Calculated properties

Q: What does PET-OMAD-S (machine-learned potential) give for aluminum oxide (Al2O3) [R-3]?
A: The entropy at 298.15 K is 54.75 J/(mol K).
Experimentally, Al2O3 (corundum, R-3c) has a standard entropy of 12.18 cal/(mol K) (298 K).

Task: estimate the r2SCAN result for YO2 [P-1].
Answer: heat capacity C_v at 50 K 9.0 J/(mol K), heat capacity C_v at 100 K 26.1 J/(mol K), heat capacity C_v at 200 K 49.5 J/(mol K), heat capacity C_v at 298 K 60.0 J/(mol K), heat capacity C_v at 600 K 69.9 J/(mol K) and heat capacity C_v at 1000 K 72.9 J/(mol K)

Q: What does r2SCAN give for PdZr2Hf2 [C2/m]?
A: The E_above_hull is 81 meV per atom, the E_coh per atom is 5.88 eV per atom, the total density of states (TDOS) at E_F is 0.91 per eV per atom, the γ_band is 10.70 mJ/(mol K²), the calculated density is 10.34 g/cm^3 and the SOC-corrected formation energy is -0.239 eV per atom.

Q: What does r2SCAN give for AgNi6Cr [P4/mmm]?
A: The E_above_hull is 146 meV per atom, the E_coh per atom is 4.14 eV per atom, the total density of states (TDOS) at E_F is 1.05 per eV per atom, the γ_band is 19.76 mJ/(mol K²) and the calculated density is 9.21 g/cm^3.